First-principles data

LiSr2CN2Br3 (Fd-3m), strontium antisite on the lithium site
functional: r2SCAN with HSE06 band edges
remark: further charges may be stable
zero-phonon line for hole capture in charge state 0: 4.48 eV
reorganization energy for hole capture by the q = 0 defect: 0.80 eV
⟨ħω⟩ (h⁺ capture, initial q = 0): 27 meV
lower bound to the Huang-Rhys S factor for hole capture at a centre in charge state 0: 30.1
classical barrier for nonradiative hole capture in charge state 0: 4.25 eV
PL peak position for radiative hole capture by the 0 charge state: 3.68 eV

Mg3Nb6O11 (P-3m1), C on O's site, site 3f at 0.5 0 0.5
functional: r2SCAN with HSE06 band edges
remark: further charges may be stable
zero-phonon line for hole capture in charge state -1: 0.77 eV
reorganization energy for hole capture by the q = -1 defect: 0.29 eV
⟨ħω⟩ (h⁺ capture, initial q = -1): 55 meV
PL peak position for radiative hole capture by the -1 charge state: 0.47 eV